First-principles data

r²SCAN gives Cs3KHg2F8 (P-3m1, trigonal) an electron effective mass m* of 0.84 m_e.
r²SCAN+rVV10 gives Rb2Hg2PdBr2Cl6 (C2/m, monoclinic) a Bader volume averaged over Rb sites of 26.8 Å^3, a Bader volume averaged over Hg sites of 22.6 Å^3, a Bader volume averaged over Pd sites of 19.0 Å^3, a Bader volume averaged over Br sites of 34.8 Å^3 and a Bader volume averaged over Cl sites of 29.1 Å^3.
strained cells' stresses (r²SCAN) gives Ag2BeSiTe4 (I-42m, tetragonal) (temperature: 900, bands: hse06, carriers: holes, doping: 19) a longitudinal modulus used as AMSET input of 74 GPa.
strained cells' levels (r²SCAN, without spin-orbit coupling) predicts that Ag2ZnO2 (C2/c, monoclinic) has a conduction-band deformation potential of 4.5 eV.
r²SCAN+rVV10 gives Hg4I (C2/m) an average interband ε₂ between 800 and 2500 nm of 12.
HSE06 gives CdRh2Al (Fm-3m) a lowest ω_opt(Γ) (< 0 if imaginary) of 184.3 cm-1.
Experiment gives La0.5Ca0.5MnO3 (alloy, orthorhombic perovskite, Pnma) a density of 5.69 g/cm³ (powder XRD Rietveld). r²SCAN+U gives CaLaMn2O6 (Pmn21) a D_calc of 5.68 g/cc.
r²SCANh gives red bronze KMo3O9 (C2/m, monoclinic) a calculated minimum direct energy gap of 1.16 eV.
LDA gives Ge2HfZrO6 (Pm, monoclinic) (superlattice with 1/1 periodicity) (remark: doubtful: it includes the strain energy of another functional's geometry) an E_f of -2.76 eV atom⁻¹.
r²SCAN+rVV10 with HSE06 band edges gives tellurium on the sulfur site (Te_S) in Cu2In2Te3S (C2, monoclinic) (under the most favorable growth conditions for the defect) an E_f(q = 0, E_F = E_VBM) of -0.02 eV.
r²SCAN+rVV10 shifted to the HSE06 gap gives Bi2OS2 (P4/nmm, tetragonal) a zero-frequency electronic refractive index of 3.61, a clamped-ion dielectric permittivity ε(∞) of 13.0, a refractive index n (λ = 589 nm) of 4.39, a long-wavelength birefringence of 0.887, a double refraction for 589 nm light of 1.294 and an absorption threshold for vertical transitions at α = 1 μm⁻¹ of 1.28 eV.
r²SCAN+U gives ZnNiTe3O8 (C2, monoclinic) a modulus of elasticity in shear of 29.9 GPa, a Young's modulus E of 76.0 GPa, a ν of 0.27, a D_calc of 5.61 g/cc, a bulk modulus B of 55.5 GPa and a universal anisotropic index of 0.47.